Calculated properties

DFT-r2SCAN predicts that Sc3MgRh in C2/m has a unit-cell volume of 420.4 Å³ and a number of atoms in the cell of 20.

Stillinger-Weber (force field) predicts that Zn4HgS2Te3 in R3m has a volume of the unit cell (hexagonal axes) of 770.6 Å³ and a number of formula units Z of 3.

DFT-PBEsol gives InGa3AlP3As2 in C222 (remark: doubtful: it relaxed to a cell whose proportions differ from the given one's by over 8%) a cell volume of 887.3 Å³, a number of formula units Z of 4 and a volume per atom of 22.18 Å³.

DFT-r2SCAN gives InSnAgSe3 in Cmcm a unit cell volume (24 atoms) of 616.6 Å³ and a volume per atom of 25.69 Å³.

DFT-PBEsol gives RuWV3Ta in Imm2 a volume of the unit cell (24 atoms) of 340.7 Å³ and a volume per atom of 14.20 Å³.

DFT-r2SCAN predicts that Ca3FeNb2O9 in P-3m1 has a cell volume V of 185.6 Å³, a number of formula units Z of 1 and a volume per atom of 12.37 Å³.

PBE+U gives NbEu2Li3C4 in C2/c a unit cell volume of 594.8 Å³ and a number of formula units Z of 4.

DFT-r2SCAN predicts that RuPd4Pt5 in P4/mmm has a cell volume (Z = 1) of 149.2 Å³.